{"compound": "Rb2AgBr2Cl2", "space_group": "Pmm2", "method": "r2SCAN+rVV10 shifted to the HSE06 gap", "theoretical blueshift of the absorption onset from the bandgap [eV]": 0.05, "direct-transition absorption onset at α = 10 × 10⁴ cm⁻¹ [eV]": 1.48, "direct absorption coefficient at 589 nm [per μm]": 0.00, "η_max of an ideal 0.5 μm thick solar cell (direct transitions only) [%]": 19.5}
{"compound": "AgSnO(AsO4)", "space_group": "C2/c", "method": "r2SCAN shifted to the HSE06 gap", "theoretical blueshift of the absorption onset from the bandgap [eV]": 0.85, "direct-transition absorption onset at α = 10 × 10⁴ cm⁻¹ [eV]": 5.08, "direct absorption coefficient at 589 nm [per μm]": 0.00, "η_max of an ideal 0.5 μm thick solar cell (direct transitions only) [%]": 4.9}
{"compound": "V2OF5", "space_group": "P1", "method": "r2SCAN+U shifted to the HSE06 gap", "theoretical blueshift of the absorption onset from the bandgap [eV]": 0.06, "direct-transition absorption onset at α = 10 × 10⁴ cm⁻¹ [eV]": 3.22, "direct absorption coefficient at 589 nm [per μm]": 0.00, "η_max of an ideal 0.5 μm thick solar cell (direct transitions only) [%]": 8.3}
{"compound": "lanthanum indium selenide (LaIn3Se6)", "space_group": "P2_1/m", "method": "r2SCAN+rVV10 shifted to the HSE06 gap", "theoretical blueshift of the absorption onset from the bandgap [eV]": 0.27, "direct-transition absorption onset at α = 10 × 10⁴ cm⁻¹ [eV]": 2.23, "direct absorption coefficient at 589 nm [per μm]": 7.5, "η_max of an ideal 0.5 μm thick solar cell (direct transitions only) [%]": 24.7}
{"compound": "PtHgTeO6", "space_group": "P-31c", "method": "r2SCAN shifted to the HSE06 gap", "theoretical blueshift of the absorption onset from the bandgap [eV]": 0.62, "direct-transition absorption onset at α = 10 × 10⁴ cm⁻¹ [eV]": 3.54, "direct absorption coefficient at 589 nm [per μm]": 0.00, "η_max of an ideal 0.5 μm thick solar cell (direct transitions only) [%]": 4.9}
{"compound": "chromium titanium oxide (CrTiO3)", "space_group": "P1", "method": "r2SCAN+U shifted to the HSE06 gap", "theoretical blueshift of the absorption onset from the bandgap [eV]": 0.05, "direct-transition absorption onset at α = 10 × 10⁴ cm⁻¹ [eV]": 2.23, "direct absorption coefficient at 589 nm [per μm]": 0.00, "η_max of an ideal 0.5 μm thick solar cell (direct transitions only) [%]": 19.0}
{"compound": "GdSF", "space_group": "P4/nmm", "method": "r2SCAN shifted to the HSE06 gap", "theoretical blueshift of the absorption onset from the bandgap [eV]": 0.50, "direct-transition absorption onset at α = 10 × 10⁴ cm⁻¹ [eV]": 3.48, "direct absorption coefficient at 589 nm [per μm]": 0.00, "η_max of an ideal 0.5 μm thick solar cell (direct transitions only) [%]": 8.4}
{"compound": "BaFeAs2O8", "space_group": "C2", "method": "r2SCAN+U shifted to the HSE06 gap", "theoretical blueshift of the absorption onset from the bandgap [eV]": 0.06, "direct-transition absorption onset at α = 10 × 10⁴ cm⁻¹ [eV]": 2.60, "direct absorption coefficient at 589 nm [per μm]": 0.00, "η_max of an ideal 0.5 μm thick solar cell (direct transitions only) [%]": 16.2}
{"compound": "copper scandium sulfide (CuScS2)", "space_group": "P3m1", "method": "r2SCAN shifted to the HSE06 gap", "theoretical blueshift of the absorption onset from the bandgap [eV]": 0.79, "direct-transition absorption onset at α = 10 × 10⁴ cm⁻¹ [eV]": 2.77, "direct absorption coefficient at 589 nm [per μm]": 0.00, "η_max of an ideal 0.5 μm thick solar cell (direct transitions only) [%]": 5.9}
{"compound": "CsTl3Se2", "space_group": "C2/m", "method": "r2SCAN+rVV10 shifted to the HSE06 gap", "theoretical blueshift of the absorption onset from the bandgap [eV]": 0.62, "direct-transition absorption onset at α = 10 × 10⁴ cm⁻¹ [eV]": 2.05, "direct absorption coefficient at 589 nm [per μm]": 12, "η_max of an ideal 0.5 μm thick solar cell (direct transitions only) [%]": 15.6}
{"compound": "SrPb2GeTe4", "space_group": "P2/m", "method": "r2SCAN+rVV10 shifted to the HSE06 gap", "theoretical blueshift of the absorption onset from the bandgap [eV]": 0.36, "direct-transition absorption onset at α = 10 × 10⁴ cm⁻¹ [eV]": 1.66, "direct absorption coefficient at 589 nm [per μm]": 68, "η_max of an ideal 0.5 μm thick solar cell (direct transitions only) [%]": 22.7}
{"compound": "sodium thallium oxide (NaTlO)", "space_group": "Pmmn", "method": "r2SCAN+rVV10 shifted to the HSE06 gap", "theoretical blueshift of the absorption onset from the bandgap [eV]": 0.92, "direct-transition absorption onset at α = 10 × 10⁴ cm⁻¹ [eV]": 2.06, "direct absorption coefficient at 589 nm [per μm]": 12, "η_max of an ideal 0.5 μm thick solar cell (direct transitions only) [%]": 10.4}
{"compound": "rubidium europium magnesium antimonide (Rb2EuMgSb2)", "space_group": "P-4m2", "method": "r2SCAN+rVV10 shifted to the HSE06 gap", "theoretical blueshift of the absorption onset from the bandgap [eV]": 0.21, "direct-transition absorption onset at α = 10 × 10⁴ cm⁻¹ [eV]": 2.22, "direct absorption coefficient at 589 nm [per μm]": 7.6, "η_max of an ideal 0.5 μm thick solar cell (direct transitions only) [%]": 25.8}
{"compound": "Sr2CuAgP2", "space_group": "P-6m2", "method": "r2SCAN shifted to the HSE06 gap", "theoretical blueshift of the absorption onset from the bandgap [eV]": 0.51, "direct absorption coefficient at 589 nm [per μm]": 9.7, "η_max of an ideal 0.5 μm thick solar cell (direct transitions only) [%]": 13.0}
{"compound": "rubidium gold iodide (RbAuI6)", "space_group": "P-1", "method": "r2SCAN+rVV10 shifted to the HSE06 gap", "theoretical blueshift of the absorption onset from the bandgap [eV]": 0.34, "direct-transition absorption onset at α = 10 × 10⁴ cm⁻¹ [eV]": 1.91, "direct absorption coefficient at 589 nm [per μm]": 22, "η_max of an ideal 0.5 μm thick solar cell (direct transitions only) [%]": 22.1}
{"compound": "MgV3O13P3", "space_group": "P2_1/m", "method": "r2SCAN+U shifted to the HSE06 gap", "theoretical blueshift of the absorption onset from the bandgap [eV]": 0.90, "direct-transition absorption onset at α = 10 × 10⁴ cm⁻¹ [eV]": 5.14, "direct absorption coefficient at 589 nm [per μm]": 0.00, "η_max of an ideal 0.5 μm thick solar cell (direct transitions only) [%]": 4.2}
{"compound": "TiOS", "space_group": "P2_1/m", "method": "r2SCAN+rVV10 shifted to the HSE06 gap", "theoretical blueshift of the absorption onset from the bandgap [eV]": 0.04, "direct absorption coefficient at 589 nm [per μm]": 9.1, "η_max of an ideal 0.5 μm thick solar cell (direct transitions only) [%]": 29.5}
{"compound": "copper nickel oxide (Cu2NiO4)", "space_group": "C2/m", "method": "r2SCAN+U shifted to the HSE06 gap", "theoretical blueshift of the absorption onset from the bandgap [eV]": 0.37, "direct-transition absorption onset at α = 10 × 10⁴ cm⁻¹ [eV]": 2.09, "direct absorption coefficient at 589 nm [per μm]": 11, "η_max of an ideal 0.5 μm thick solar cell (direct transitions only) [%]": 18.6}
{"compound": "Ba6SbAs2P", "space_group": "P2_1/c", "method": "r2SCAN+rVV10 shifted to the HSE06 gap", "theoretical blueshift of the absorption onset from the bandgap [eV]": 0.29, "direct-transition absorption onset at α = 10 × 10⁴ cm⁻¹ [eV]": 2.02, "direct absorption coefficient at 589 nm [per μm]": 12, "η_max of an ideal 0.5 μm thick solar cell (direct transitions only) [%]": 24.1}
{"compound": "rubidium copper gold sulfide (RbCu2AuS2)", "space_group": "C2/m", "method": "r2SCAN+rVV10 shifted to the HSE06 gap", "theoretical blueshift of the absorption onset from the bandgap [eV]": 0.41, "direct-transition absorption onset at α = 10 × 10⁴ cm⁻¹ [eV]": 3.00, "direct absorption coefficient at 589 nm [per μm]": 0.00, "η_max of an ideal 0.5 μm thick solar cell (direct transitions only) [%]": 8.2}
{"compound": "NaAgBi2S4", "space_group": "I-4m2", "method": "r2SCAN shifted to the HSE06 gap", "theoretical blueshift of the absorption onset from the bandgap [eV]": 0.03, "direct-transition absorption onset at α = 10 × 10⁴ cm⁻¹ [eV]": 1.35, "direct absorption coefficient at 589 nm [per μm]": 32, "η_max of an ideal 0.5 μm thick solar cell (direct transitions only) [%]": 29.8}
{"compound": "Mn3Li2TeO8", "space_group": "C2/c", "method": "r2SCAN+U shifted to the HSE06 gap", "theoretical blueshift of the absorption onset from the bandgap [eV]": 0.11, "direct-transition absorption onset at α = 10 × 10⁴ cm⁻¹ [eV]": 4.32, "direct absorption coefficient at 589 nm [per μm]": 0.52, "η_max of an ideal 0.5 μm thick solar cell (direct transitions only) [%]": 17.9}
{"compound": "C20H28MnNa2O26", "space_group": "C2/m", "method": "r2SCAN+U+rVV10 shifted to the HSE06 gap", "theoretical blueshift of the absorption onset from the bandgap [eV]": 1.65, "direct-transition absorption onset at α = 10 × 10⁴ cm⁻¹ [eV]": 4.48, "direct absorption coefficient at 589 nm [per μm]": 0.00, "η_max of an ideal 0.5 μm thick solar cell (direct transitions only) [%]": 1.6}
{"compound": "cesium cadmium phosphide (Cs4CdP2)", "space_group": "R-3m", "method": "r2SCAN+rVV10 shifted to the HSE06 gap", "theoretical blueshift of the absorption onset from the bandgap [eV]": 0.78, "direct-transition absorption onset at α = 10 × 10⁴ cm⁻¹ [eV]": 2.47, "direct absorption coefficient at 589 nm [per μm]": 0.17, "η_max of an ideal 0.5 μm thick solar cell (direct transitions only) [%]": 11.5}